| Compound | Symmetry | Functional | Unit cell volume (9 atoms) [Å³] |
|---|---|---|---|
| AuRbCs4O2S | P4/mmm, No. 123 | HSE06 | 325.2 |